DFT results

According to r2SCAN meta-GGA, AlGd in Pbcm, orthorhombic has an energy above hull of 26 meV/atom, a cohesive energy of 4.25 eV/atom, a states at Fermi level of 0.58 per eV per atom, an unenhanced Sommerfeld coefficient of 2.74 mJ/(mol K²) and a density of 6.33 g/cm³. Experiment gives it a density of 6.374 g/cm³ (rhombic, X-ray density).
According to r2SCAN meta-GGA, Au<sub>8</sub>Si in I4/mmm, tetragonal has an energy above hull of 116 meV/atom, a cohesive energy of 3.46 eV/atom, a states at Fermi level of 0.33 per eV per atom, an unenhanced Sommerfeld coefficient of 6.93 mJ/(mol K²), a density of 17.13 g/cm³ and a formation energy with spin-orbit coupling of 0.102 eV/atom.